First-principles data

r²SCAN+D3(BJ) predicts that Hf2TeSeH2Br2 (Pm) has a unit cell volume (Z = 1) of 158.5 Å³. r2SCAN meta-GGA predicts that iron monoaluminide (#123) has a cell volume V of 25.18 Å³ and a number of formula units Z of 1. PET-OMat-S (machine-learned potential) predicts that CrFeCoSi (#216) has a volume of the unit cell of 180.2 Å³ and a number of formula units Z of 4. r2SCAN meta-GGA predicts that TaMo2 (#123) has a volume of the unit cell of 97.86 Å³, a number of atoms in the cell of 6 and a volume per atom of 16.31 Å³.